Calculated properties

Within DFT (PBE), ordered Rb0.5Na0.5O3 [I222, No. 23] is found to have a unit cell volume of 534.2 Å³, a number of atoms in the cell of 32 and a volume per atom of 16.69 Å³.

Within HSE12s, GeP2 [Pa-3] is found to have a unit cell volume of 206.4 Å³, a number of atoms in the cell of 12 and a volume per atom of 17.20 Å³.

Within DFT (PBEsol), Nb4V2Cu3Au [Amm2, No. 38] (remark: doubtful: it relaxed to a cell whose proportions differ from the given one's by over 8%) is found to have a unit cell volume of 297.1 Å³, a number of formula units Z of 2 and a volume per atom of 14.86 Å³.

Rb2CuCl4 [Cmce, No. 64] was studied in DFT (PBE), where its unit cell volume (28 atoms) equals 846.7 Å³.